Computed values

HSE06 gives Nb on Hf's site in HfTiO4 [I41/a] (remark: further charges may be stable) a transition level above valence band (+1/0) of 3.34 eV and a transition level below conduction band (+1/0) of 1.62 eV.
HSE06 gives Cl replacing O (ClO) in WCu$_{2}$O$_{4}$ [P$\bar{1}$] (on the 2i (0.49, 0.45, 0.66) site) a transition level above valence band (+1/0) of 0.94 eV, a transition level below conduction band (+1/0) of 1.40 eV, a transition level above valence band (0/-1) of 1.86 eV and a transition level below conduction band (0/-1) of 0.47 eV.
r2SCAN gives Lu replacing Ta (LuTa) in tantalum-oxygen glass (28.6 at.% Ta and 71.4 at.% O) (averaged over sites) (remark: the same calculation in HSE06 failed its lab check; a learned potential made the glass) a transition level above valence band (0/-1) of 1.34 eV, a transition level above valence band (-1/-2) of 0.75 eV and a transition level above valence band (0/-2) of 1.04 eV.
r2SCAN predicts that Y replacing Hf neighboring Y replacing Zr (YHf–YZr) in ordered Hf$_{0.5}$Zr$_{0.5}$O$_{2}$ [Pc] (chemically ordered alloy) has a transition level above valence band (0/-2) of 0.06 eV.
HSE06 predicts that an O self-interstitial (O$_\text{i}$) in aluminum-oxygen glass (40 at.% Al and 60 at.% O) (averaged over sites) (remark: this method failed its lab check; a learned potential made the glass) has a transition level above valence band (+1/0) of 0.70 eV, a transition level below conduction band (+1/0) of 4.77 eV, a transition level above valence band (0/-1) of 2.18 eV, a transition level below conduction band (0/-1) of 3.28 eV, a transition level above valence band (-1/-2) of 1.74 eV and a transition level below conduction band (-1/-2) of 3.72 eV.
r2SCAN predicts that N replacing O neighboring interstitial Na (N$_\text{O}$–Na$_\text{i}$) in α-quartz silicon dioxide [P3$_{2}$21] (remark: the host may rearrange around N_O–Na_i(-2); some electrons of N_O–Na_i(-2) may be the host's own) has a transition level above valence band (0/-2) of 6.63 eV.
HSE06 predicts that Al replacing Mg (AlMg) in MgCu$_{2}$SiSe$_{4}$ [Pmn2$_{1}$] has a transition level above valence band (+1/0) of 1.92 eV, a transition level below conduction band (+1/0) of 0.26 eV, a transition level above valence band (0/-1) of 2.12 eV and a transition level below conduction band (0/-1) of 0.06 eV.
r2SCAN+rVV10 with HSE06 band edges predicts that Br replacing Se (BrSe) in AlAuSe$_{2}$ [Ibam] has a transition level above valence band (+1/-1) of 0.78 eV and a transition level below conduction band (+1/-1) of 1.26 eV.
DD-RSH-CAM predicts that interstitial H (H$_\text{i}$) in TlKO$_{2}$ [R$\bar{3}$m] has a transition level above valence band (+1/0) of 2.97 eV and a transition level below conduction band (+1/0) of 0.03 eV.
HSE06 gives Zr on La's site in La3CuGeSe7 [P63] a transition level above valence band (+1/0) of 1.64 eV and a transition level below conduction band (+1/0) of 0.51 eV.
HSE06 predicts that Mg replacing As (MgAs) in monoclinic arsenic(III) selenide (4e site (0.37, 0.2, 0.76)) has a transition level above valence band (+3/+2) of 0.06 eV, a transition level below conduction band (+3/+2) of 2.02 eV, a transition level above valence band (+2/+1) of 0.11 eV, a transition level below conduction band (+2/+1) of 1.96 eV, a transition level above valence band (+1/-1) of 0.70 eV and a transition level below conduction band (+1/-1) of 1.38 eV.
r2SCAN+rVV10 with HSE06 band edges gives a Ga monovacancy (VGa) in 2H beta-gallium(II) selenide (remark: further charges may be stable) a transition level above valence band (0/-1) of 0.06 eV, a transition level below conduction band (0/-1) of 1.82 eV, a transition level above valence band (-1/-2) of 1.67 eV, a transition level below conduction band (-1/-2) of 0.21 eV, a transition level above valence band (-2/-3) of 1.70 eV and a transition level below conduction band (-2/-3) of 0.18 eV.